compound  space group  system  functional  remark  result
CuAlGeS₄  No. 82  -  r²SCAN+rVV10 with the gap of HSE06, with independent particles  -  thin-film extinction coefficient (k) at λ = 365 nm 0.71; refractive index n of the film at 365 nm 3.22
CsNbOBr₄  No. 5  -  r²SCAN+rVV10 shifted to the HSE06 gap  -  direct absorption edge (α = 1 μm⁻¹) 2.88 eV; calculated absorption onset energy minus bandgap 0.02 eV; direct absorption edge (α = 10 μm⁻¹) 2.98 eV; direct-transition absorption coefficient α(589 nm) 0.00 per μm; η_max of an ideal 0.5 μm thick solar cell (direct transitions only) 5.9 %
Ag₃TaS₄  No. 215  Ni_Ta defect  r²SCAN+rVV10 with HSE06 band edges  further charges may be stable  (-2/-3) defect level above the top of the valence band 2.75 eV; (-2/-3) defect level below the bottom of the conduction band 0.03 eV
K₂CaSnGeS₄  No. 8  -  PBEsol  -  K_0 27 GPa
BaGeAs₂  No. 122  -  r²SCAN+rVV10  -  density of states effective mass for electrons 0.87 m_0; CB effective density of states at 300 K 2e+19 cm^-3; splitting between the lowest and second-lowest conduction bands 0.61 eV; effective mass of a hole (m*_h) 0.30 m_0; m*_DOS,h 0.33 m_0; N_v at 300 K 4.8e+18 cm^-3
LaCo₃Si₇  No. 167  -  r2SCAN  -  Si 3p electron count per atom (filled states) 2.7; centre of gravity of the occupied Si 3p states with respect to the Fermi energy -4.90 eV
Na₃MoO₄(IO₃)  No. 2  -  r2SCAN  -  hull distance 4 meV per atom; atomisation energy per atom 4.20 eV atom⁻¹; mass density 3.66 g/cm^3; E_form (SOC) -1.695 eV atom⁻¹
Pt₅Cu₆  No. 1  -  r2SCAN  -  Pt 5d PDOS at E_F (states/eV/Pt atom) 0.80; Cu 3d PDOS at E_F (states/eV/Cu atom) 0.22